Task: estimate the SevenNet-l3i5 (machine-learned potential) result for Fe2RuCd3 (No. 123) (remark: doubtful: it relaxed to a cell whose proportions differ from the given one's by over 8%).
Answer: conventional cell volume (6 atoms) 98.21 Å³ and volume per atom 16.37 Å³

Task: estimate the r2SCAN result for PrNi2GeP (P4/nmm).
Answer: conventional cell volume (Z = 2) 160.6 Å³ and volume per atom 16.06 Å³

Q: What does PBE+U give for Cs3Mg2MnF9 (No. 194)?
A: The conventional cell volume (Z = 2) is 496.5 Å³ and the volume per atom is 16.55 Å³.

Task: estimate the PBEsol result for Zn2AuGaSe4 (No. 121).
Answer: conventional cell volume (Z = 2) 373.3 Å³